We ran r2SCAN+rVV10 on C16H15FN2Pd [C2/c] and found that its energy above hull is 224 meV/atom, its cohesive energy is 5.01 eV/atom and its density is 1.73 g/cm³. We ran r2SCAN+rVV10 on tetragonal ScTiH4 [P4/mmm] and found that its bulk modulus is 112 GPa. When orthorhombic Ta2Nb3Mo3 [Immm] is calculated with DFT (r2SCAN), the shear modulus is 66.5 GPa, the Young's modulus is 181 GPa, the Poisson ratio is 0.36, the density is 11.3 g/cm³, the hydrostatic bulk modulus is 213 GPa and the universal anisotropy index is 1.1. We ran r2SCAN+rVV10 on Cs3GeS3 [C2/m] and found that its mean Bader basin volume (Cs) is 38.4 Å³, its mean Bader basin volume (Ge) is 15.4 Å³ and its mean Bader basin volume (S) is 36.2 Å³. When the 119Sn nuclear gamma resonance (NGR) spectrum of tetragonal Ta2FePdSn2 [I-42d] is calculated with DFT (r2SCAN), the isomer shift against CaSnO3 or SnO2 (Sn) is 1.39 mm/s, the quadrupole splitting (Sn) is 0.23 mm/s, the field gradient Vzz (Sn) is 2.41 ×10²¹ V/m² and the field gradient's asymmetry (Sn) is 0.98. When monoclinic Cs12Cd6Te11 [Cm] is calculated with r2SCAN+rVV10, the bulk modulus is 15 GPa. When orthorhombic SmPS [Pnma] is calculated with DFT (r2SCAN), the distance to the next valence band is 0.00 eV. When trigonal YSiTe3 [P-31m] is calculated with r2SCAN+rVV10, the energy above hull is 7 meV/atom, the cohesive energy is 4.24 eV/atom, the density is 5.00 g/cm³ and the formation energy with spin-orbit coupling is -0.896 eV/atom. We ran r2SCAN+rVV10 on tetragonal ordered AlSb0.8P0.2 [I4/mmm] and found that its energy of formation is 0.0 eV/atom. When monoclinic CsNpV2O8 [C2/m] is calculated with DFT (r2SCAN), the energy above hull is 10 meV/atom, the cohesive energy is 5.86 eV/atom, the density is 4.13 g/cm³ and the formation energy with spin-orbit coupling is -2.776 eV/atom. When a sheet of Zr3TaSe8 is calculated with DFT (PBEsol), the density of states within about 0.4 eV of the Fermi level is 0.305 states/eV per atom. We ran hybrid DFT (HSE06) on a neutral vacant magnesium site in orthorhombic CaMgIn [Pnma] (24-atom cell, from the pure elements) (remark: doubtful: it includes the strain energy of another functional's geometry) and found that its defect formation energy is 1.2 eV. When tetragonal Cs2UI5Cl [I4mm] is calculated with hybrid DFT (HSE06), the computed least direct gap is 2.72 eV. When triclinic PON [P1] is calculated with DFT (r2SCAN), the elastic constant (C11) is 135 GPa, the elastic constant (C12) is 50.0 GPa, the elastic constant (C13) is -33.4 GPa, the elastic constant (C22) is 157 GPa, the elastic constant (C23) is 41.1 GPa and the elastic constant (C33) is 146 GPa. When CuC2S2O6F6 [P-1] is calculated with r2SCAN+rVV10, the highest mode slope is 1.8 cm-1/GPa, the highest mode Gruneisen parameter is 0.03, the least Gruneisen parameter of modes from 50 cm-1 is -0.01 and the bulk modulus is 20 GPa. We ran DFT (r2SCAN) on monoclinic V7Mo2 [C2/m] (remark: metallic, and in good metals electrons carry most of the heat) and found that its bulk over shear modulus is 5.00, its longitudinal sound speed is 5.84 km/s, its transverse sound speed is 2.32 km/s, its mean sound speed is 2.63 km/s, its Debye temperature is 327 K and its minimum lattice thermal conductivity is 1.0 W/(m K). We ran DFT (r2SCAN) on hexagonal Ba4Sr3 [P6/mmm] and found that its states at the Fermi level per eV per atom of its element (Ba 5d) is 0.64 and its states at the Fermi level per eV per atom of its element (Sr 4d) is 0.73. When orthorhombic Y2Ni2Sn [Immm] is calculated with PBEsol with spin–orbit coupling, the plasma energy (a) is 3.9 eV, the plasma energy (b) is 3.0 eV and the plasma energy (c) is 3.8 eV. We ran DFT (r2SCAN) on ScZrCoPt [F-43m] and found that its largest spin moment within a sphere is 1.68 μB. When interstitial O in Sr6TiO8 [Fm-3m] is calculated with hybrid DFT (HSE06), the transition level above valence band (+1/0) is 0.75 eV, the transition level below conduction band (+1/0) is 4.00 eV, the transition level above valence band (0/-1) is 2.72 eV, the transition level below conduction band (0/-1) is 2.03 eV, the transition level above valence band (-1/-2) is 2.77 eV and the transition level below conduction band (-1/-2) is 1.98 eV. We ran r2SCAN with HSE06's shift on amorphous Si0.67Al0.24Ba0.09O0.75N0.69 (remark: a learned potential made the glass) and found that its computed Tauc gap is 5.031 eV and its refractive index at 633 nm is 1.792. When trigonal Mo2Ru3Ni [P3m1] (+1.5% shear strain between [11-20] and [1-100]) is calculated with DFT (r2SCAN), the density of states within about 0.2 eV of the Fermi level is 1.015 states/eV per atom, the energy relative to the unstrained cell is 0.795 meV/atom and the shear stress is 1.279 GPa. We ran SevenNet-0 (machine-learned potential) on the monoclinic RhAg2F8(100) surface [C2/m] (9.6 Å film) and found that its surface energy is 0.2 J/m2. We ran r2SCAN+U on orthorhombic CoCO3 [Pnma] (at 300 K) and found that its frequency below which heat is carried in 100 nm grains (50%) is 103 cm-1 and its frequency below which heat is carried in 100 nm grains (90%) is 224 cm-1. When monoclinic ordered InI0.2Cl0.8 [C2/m] is calculated with r2SCAN+rVV10 shifted to the HSE06 gap, the computed onset above band gap is 0.08 eV, the onset of direct absorption at 10 per μm is 2.39 eV, the direct absorption at 589 nm is 2.7 per μm and the efficiency of an ideal solar cell 0.5 μm thick by direct absorption is 28.4 %. When CaAu2AlSi [I-4m2] is calculated with DFT (r2SCAN), the reflectance (450 nm) is 50 %, the reflectance (550 nm) is 64 %, the reflectance (633 nm) is 61 % and the reflectance (650 nm) is 61 %. We ran r2SCAN with spin–orbit coupling on tetragonal Ga4GeSb2Te [I-42m] and found that its r2SCAN gap with the coupling is 0.37 eV. When rhombohedral Ca3MgMnO6 [R-3c] is calculated with r2SCAN+U, the density is 3.88 g/cm³ and the energy above competing phases is -8 meV/atom. When monoclinic K3AcSc2Te6 [C2/m] is calculated with r2SCAN+rVV10, the volume is 35 Å³/atom. We ran r2SCAN+U on cubic Mn2SiO4 [Fd-3m] and found that its density is 4.57 g/cm³ and its energy above competing phases is 69 meV/atom. In experiments on Mn2SiO4 (tephroite, Pnma), the density is 4.1 g/cm³ (mineral specific gravity). We ran r2SCAN shifted to the HSE06 gap on monoclinic K3Ba2PuO6 [C2/m] and found that its refractive index at 589 nm (nearly perpendicular to the ab plane) is 1.81, its refractive index at 589 nm (at 11° from a) is 1.87 and its refractive index at 589 nm (at 11° from b) is 1.87. We ran DFT (r2SCAN) on tetragonal BaPdF4 [I4/mcm] (at 300 K) and found that its cubic forces at classical thermal displacements percent of harmonic is 22, its four phonon percent of heat carrying phonons scattering is 21 and its tunnelling percent of conductivity is 10.